orthorhombic Fr₂MgSeS (No. 46) by LC-ωPBE (remark: doubtful: it includes the strain energy of another functional's geometry) -> ΔH_mix relative to Fr₂MgS₂ (Ibam) and Fr₂MgSe₂ (Ibam) 3.438 meV atom⁻¹